First-principles data

| crystal | space group | system | theory | remark | result |
|---|---|---|---|---|---|
| monoclinic tantalum niobium sulfide (Ta2NbS6) | #12 | - | r2SCAN+rVV10 | - | plasma frequency ωp 2.89 eV; vF,rms 4.06 ×10⁵ m/s; λ × ρ0 25.4 ×10⁻¹⁶ Ω m²; min. plasma freq. 1.07 eV; ωp,max 4.31 eV; ρλ product along the best axis 11.9 ×10⁻¹⁶ Ω m² |
| tetragonal LaPt2GaAl intermetallic | #129 | - | r2SCAN | - | ε2 at 0.5 eV excluding the intraband (Drude) term 75; ε2 at 0.75 eV excluding the intraband (Drude) term 59; ε2 at 1 eV excluding the intraband (Drude) term 37; ε2 at 1.25 eV excluding the intraband (Drude) term 24; ε2 at 1.5 eV excluding the intraband (Drude) term 19; ε2 at 2 eV excluding the intraband (Drude) term 12 |
| monoclinic Cd3PI3 | #6 | - | B1WC | - | calculated Eg 2.29 eV |
| hexagonal lithium cadmium antimonide (LiCdSb) | #186 | - | PBEsol | - | polycrystalline shear modulus in the Voigt-Reuss-Hill approximation 16.31 GPa; isotropic Young's modulus in the Voigt–Reuss–Hill (VRH) scheme 43.31 GPa; stiffness matrix element C11 70.67 GPa; stiffness matrix element C12 45.06 GPa; stiffness matrix element C13 19.36 GPa; stiffness matrix element C33 71.48 GPa |
| tetragonal silver indium aluminum selenide (Ag3InAl2Se6) | #82 | - | r2SCAN + SOC | The undoped crystal's own electrons and holes change the coefficient by 10 μV/K or more up to 10¹⁸ per cm³ at 900 K, and the second set's often at heavier doping and lower temperature too. Those values hang on the gap, and on giving electrons and holes the same relaxation time. r2SCAN usually makes a gap too narrow. HSE06 gives these bands a gap of 1.75 eV | intrinsic σ/τ at 900 K 0.0036 ×10¹⁸ per Ω m s |
| Heusler Ni2ZnGe | - | spin-orbit: if heavy | r2SCAN with the coupling to phonons | - | Sommerfeld coefficient γ (r2SCAN, SOC-corrected where applicable) 6.66 mJ/(mol K²) |
| NiAu6Zn12 | R-3m | - | r2SCAN | - | ε2 at 3 eV excluding the intraband (Drude) term 10; ε2 at 5 eV excluding the intraband (Drude) term 4.1 |
| monoclinic chromium tin selenide (Cr3Sn2Se8) | #12 | at a temperature of 300 K | r2SCAN | - | third- to second-order force ratio F3/F2 in percent at classical thermal displacements 21; percentage contribution of four-phonon processes to the scattering of heat-carrying phonons 7; wave-like tunneling share of κL in percent 5 |